formula; space group; method; B_0 [GPa]
nickel molybdenum fluoride (NiMoF₆); No. 148; r²SCAN+U; 31